Formula, Space group, System, Functional, Remark, Result
CrB-type YGe, -, under +2.4% shear between [010] and [100], DFT-LDA, -, lowest zone-center optical phonon frequency (negative if imaginary) 109.1 cm⁻¹
C7H4N2F2, P-1, -, r2SCAN+rVV10, -, effective hole mass along a direction tilted 8° from the normal to the b–c plane 12 m_e; m_h* (7° from c) 47 m_e
SrMgGe2O6, C2/c, -, r²SCAN, -, Ge 4s PDOS per atom integrated over occupied states 0.5; DOS-weighted average of E − E_VBM over occupied Ge 4s states -6.89 eV; Ge 4p PDOS per atom integrated over occupied states 1.0; DOS-weighted average of E − E_VBM over occupied Ge 4p states -3.52 eV; O 2p PDOS per atom integrated over occupied states 5.2; DOS-weighted average of E − E_VBM over occupied O 2p states -1.76 eV
YNaPoTe, R-3m, -, GGA-PBEsol, -, average volume per atom 31.8 Å³/atom
Rb3SF, P4/mbm, -, r2SCAN+rVV10, -, shortest Rb–F distance 2.67 Å; shortest Rb–S distance 3.34 Å
BeBa2As2, Ibam, -, r2SCAN+rVV10, -, K/G 1.84; longitudinal sound velocity 3.79 km/s; sound velocity v_T (shear mode) 2.13 km/s; Debye velocity 2.37 km/s; Debye characteristic temperature 231 K; glass limit of κ_lat 0.48 W m⁻¹ K⁻¹
La12Co6Al, Im-3, -, r²SCAN, -, volume scaling exponent of the magnetic moment 3.22; bulk modulus B 36.6 GPa
Al3Ni4Si, P-3m1, -, r²SCAN, -, computed band-gap energy 0.00 eV
SrMgAsI, R-3m, -, r2SCAN+rVV10, -, shortest Mg–As distance 2.70 Å; shortest Sr–As distance 3.22 Å; shortest Sr–I distance 3.23 Å
SnCu5Ce, Pnma, -, r²SCAN, -, average volume per atom 15.8 Å³/atom
ZrNb3P6O24, R3, -, r²SCAN, -, D_calc 3.14 g/cm^3
CaSrBa2Se4(10-1), P2/m, "terminated by Se over BaSr, from the bulk band edges", r2SCAN+rVV10, -, surface ionization energy 4.49 eV
Ga3Pt3Ni2, P63/mcm, -, r²SCAN, -, "plasma energy 3.82 eV; Fermi velocity v_F (rms) 4.46 ×10⁵ m/s; ρ_0 × λ 16.0 ×10⁻¹⁶ Ω m²; minimum unscreened plasma frequency 3.53 eV; ω_p,max 4.34 eV; ρ × λ (best axis) 12.9 ×10⁻¹⁶ Ω m²"
Cd4Te3S, Pmn21, -, r2SCAN+rVV10, -, V_zz at the S nucleus -0.42 ×10²¹ V/m²; sulfur electric field gradient (EFG) asymmetry parameter 0.07; S quadrupolar coupling magnitude 0.711 MHz; frequency of the uppermost S NQR line 0.356 MHz
PtPdGe2, P-3m1, -, r²SCAN, -, shortest Pt–Ge distance 2.57 Å; shortest Pd–Ge distance 2.60 Å
InTlFr2Br6, Fm-3m, -, r²SCAN, without LO-TO splitting, maximum zone-center phonon frequency (no LO-TO splitting) 171 cm⁻¹